DFT results

## forsterite (Mg2SiO4)
r2SCAN shifted to the HSE06 gap results
refractive index n_a at 589 nm: 1.63
b-axis refractive index at 589 nm: 1.64
n_c(589 nm): 1.65
observed: refractive index = 1.65 (orthorhombic, at 589 nm), refractive index = 1.66 (forsterite, at 589 nm)

## BiMgCa2Sb in No. 36
r2SCAN shifted to the HSE06 gap + SOC results
refractive index n_a at 589 nm: 4.19
b-axis refractive index at 589 nm: 4.34
n_c(589 nm): 4.01

## CsMnTe2 in C2/m
r2SCAN+rVV10 shifted to the HSE06 gap results
n(589 nm) at 12° from the a axis: 2.18
b-axis refractive index at 589 nm: 2.66
refractive index at 589 nm at 31° to the c axis: 2.70

## Ba3BP3O12 in No. 73
r2SCAN shifted to the HSE06 gap results
refractive index n_a at 589 nm: 1.65
b-axis refractive index at 589 nm: 1.66
n_c(589 nm): 1.63

## CsCo2InCl8 in R-3
r2SCAN+U+rVV10 shifted to the HSE06 gap results
n_o(589 nm): 1.83
n_c(589 nm): 1.85

## Ag2PdAuI6 in P-1
r2SCAN+rVV10 shifted to the HSE06 gap results
refractive index at 589 nm at 40° to the c axis: 1.63
n(589 nm) at 38° from the a axis: 2.37
refractive index at 589 nm in a direction 38° from the b axis: 2.63

## K2ZrGe2O7 in C2/c
r2SCAN shifted to the HSE06 gap results
index of refraction at 589 nm for light polarized perpendicular to the ab-plane: 1.74
refractive index n_a at 589 nm: 1.78
b-axis refractive index at 589 nm: 1.80

## PdNi3Mg3O8 in No. 166
r2SCAN+U shifted to the HSE06 gap results
n_o(589 nm): 2.17
n_c(589 nm): 2.15

## Rb3Ho2YS6 in C2/m
r2SCAN+rVV10 shifted to the HSE06 gap results
index of refraction at 589 nm for light polarized perpendicular to the ab-plane: 2.17
b-axis refractive index at 589 nm: 2.27
refractive index n_a at 589 nm: 2.27

## VSbS3 in Pnma
r2SCAN+rVV10 shifted to the HSE06 gap results
refractive index n_a at 589 nm: 3.57
b-axis refractive index at 589 nm: 4.03
n_c(589 nm): 3.37

## N in No. 167
r2SCAN+rVV10 shifted to the HSE06 gap results
n_o(589 nm): 1.34
n_c(589 nm): 1.40
observed: N2 (solid): refractive index = 1.22 (4 K), refractive index = 1.22 (at 488 nm, 60 K)

## C15H13NO3 in No. 2
r2SCAN+rVV10 shifted to the HSE06 gap results
index of refraction at 589 nm approximately perpendicular to the bc-plane: 1.55
refractive index at 589 nm in a direction 6° from the b axis: 2.05
n_c(589 nm): 2.26

## GaTl3Rb2Br6 in No. 12
r2SCAN+rVV10 shifted to the HSE06 gap results
refractive index at 589 nm approximately along c*: 2.09
b-axis refractive index at 589 nm: 2.10
n(589 nm) at 5° from the a axis: 2.11

## tetragonal Pb2CsBr5 in No. 140
r2SCAN shifted to the HSE06 gap + SOC results
n_o(589 nm): 2.37
n_c(589 nm): 2.25

## C8H24FeGe4N2S10 in No. 82
r2SCAN+rVV10 shifted to the HSE06 gap results
n_o(589 nm): 2.01
n_c(589 nm): 1.97

## TaTe2Cl2 in C2/m
r2SCAN+rVV10 shifted to the HSE06 gap results
n(589 nm) at 54° from the a axis: 2.85
b-axis refractive index at 589 nm: 3.32
refractive index at 589 nm at 31° to the c axis: 3.75

## VCoCs2Se4 in No. 70
r2SCAN+rVV10 shifted to the HSE06 gap results
refractive index n_a at 589 nm: 2.72
b-axis refractive index at 589 nm: 2.52
n_c(589 nm): 2.52

## AlNaP2O7 in No. 14
r2SCAN shifted to the HSE06 gap results
index of refraction at 589 nm approximately perpendicular to the bc-plane: 1.59
b-axis refractive index at 589 nm: 1.60
refractive index at 589 nm at 10° to the c axis: 1.60

## ScLa3Se6 in No. 58
r2SCAN+rVV10 shifted to the HSE06 gap results
refractive index n_a at 589 nm: 3.15
b-axis refractive index at 589 nm: 3.14
n_c(589 nm): 3.17

## ULa2Rb2S6 in No. 12
r2SCAN+rVV10 shifted to the HSE06 gap results
index of refraction at 589 nm for light polarized perpendicular to the ab-plane: 1.97
n(589 nm) at 9° from the a axis: 2.15
RI (λ = 589 nm, close to the ac-plane normal): 2.15

## C15H21BrO in No. 4
r2SCAN+rVV10 shifted to the HSE06 gap results
refractive index at 589 nm at 33° to the c axis: 1.66
b-axis refractive index at 589 nm: 1.67
n(589 nm) at 35° from the a axis: 1.71

## YbSrH2Cl2 in No. 99
r2SCAN shifted to the HSE06 gap results
n_o(589 nm): 1.99
n_c(589 nm): 1.96

## Na2Sc2NpSe6 in C2/m
r2SCAN+rVV10 shifted to the HSE06 gap results
index of refraction at 589 nm for light polarized perpendicular to the ab-plane: 2.43
b-axis refractive index at 589 nm: 2.82
refractive index n_a at 589 nm: 2.83

## SrGe6N8 in No. 44
r2SCAN shifted to the HSE06 gap results
refractive index n_a at 589 nm: 2.22
b-axis refractive index at 589 nm: 2.25
n_c(589 nm): 2.22